Calculated properties

## Br2 Cr1 Fe1 O2 (Pmm2)
r2SCAN+U+rVV10 results
hole effective mass along [010]: 0.45 m0
hole effective mass along the a axis: 7.3 m0

## C20H18O2 (P-1)
r2SCAN+rVV10 results
hole effective mass at 20° from the normal to the bc plane: 6.8 m0
hole effective mass at 7° from the b axis: 8.2 m0
effective mass of holes at 16° to the ab-plane normal: 24 m0

## Ag1 K1 Se1 (P4/nmm)
r2SCAN+rVV10 results
basal-plane hole effective mass: 0.60 m0

## C2 In1 Li1 O6 (R-3)
r²SCAN results
basal-plane hole effective mass: 2.3 m0
hole effective mass along [001]: 23 m0